{"formula": "AgNO2", "sg": "Imm2", "case": "uniaxially strained by +2.4% along [100]", "xc": "HSE06@PBE", "theoretical direct band gap [eV]": 3.371}
{"formula": "PdIn2Te3", "sg": "R-3m", "xc": "linear response in r2SCAN", "electron-phonon coupling constant λ (r2SCAN)": 1.03}
{"formula": "ordered Hf0.5Ti0.5N", "sg": "I41/amd", "xc": "GGA-PBEsol", "ωln [meV]": 26.5, "clean-limit London penetration depth [nm]": 36, "superconducting coherence length in the clean limit [nm]": 48, "Fermi-surface variation of the superconducting energy gap Δ [%]": 38, "λ⟨ω²⟩ [meV²]": 1075}
{"formula": "LiMgPd2", "sg": "Fm-3m", "xc": "r2SCAN meta-GGA", "volume [Å^3/atom]": 14.4}